hexagonal La-Mg-Bi compound LaMg3Bi3 (space group P6_3/m) was studied in r2SCAN+rVV10, where its ΔEf equals -0.49 eV per atom.

orthorhombic La-Mn-Ni compound La2MnNi2 (space group Immm) was studied in r2SCAN, where its ΔEf equals -0.19 eV per atom.

Within r2SCAN, tetragonal ordered In2P0.5Sb0.5Bi (space group I-4) is found to have a ΔEf of -0.17 eV per atom.

tetragonal calcium iridium aluminum germanide Ca2Ir4AlGe3 (space group P-4m2) was studied in r2SCAN, where its ΔEf equals -0.77 eV per atom.

GdB6 (space group Pm-3m) was studied in r2SCAN, where its ΔEf equals -0.49 eV per atom.

cubic Sc-Co-Ni-Sn compound ScCoNiSn (space group F-43m) was studied in r2SCAN, where its ΔEf equals -0.47 eV per atom.

orthorhombic scandium niobium selenide Sc4Nb3Se (space group Cmmm) was studied in PBEsol, where its ΔEf equals 0.18 eV per atom.

monoclinic Y2O3 (space group C2/m) was studied in r2SCAN+rVV10, where its ΔEf equals -3.92 eV per atom. Experimentally, Y2O3 (Ia-3) has a formation enthalpy of -1906.7 kJ/mol, or -3.9523 eV/atom.

orthorhombic SrSmCuSe2S (space group Cmcm) was studied in r2SCAN, where its ΔEf equals -1.85 eV per atom.

Within r2SCAN, cubic palladium dioxide (space group Fd-3m) is found to have a ΔEf of -0.42 eV per atom.

orthorhombic iron nickel zinc nitride Fe2NiZnN (space group Cmmm) was studied in r2SCAN, where its ΔEf equals -0.12 eV per atom.

Within LAK, Sc2Ru3Sn (space group P-3m1) (remark: doubtful: it includes the strain energy of another functional's geometry) is found to have a ΔEf of -0.56 eV per atom.

Within r2SCAN+rVV10, CrSiS3 (space group R-3) is found to have a ΔEf of -0.85 eV per atom.

monoclinic manganese titanium nitride Mn3Ti8N12 (space group C2/m) was studied in PBEsol, where its ΔEf equals -1.40 eV per atom.

SnGe4C (space group I-4m2) was studied in PBEsol+D3(BJ) (remark: doubtful: it includes the strain energy of another functional's geometry), where its ΔEf equals 0.49 eV per atom.

Within AM05, rhombohedral ordered Sn0.5Ge0.5S0.25Se0.75 (space group R3m) (remark: doubtful: it includes the strain energy of another functional's geometry) is found to have a ΔEf of -0.33 eV per atom.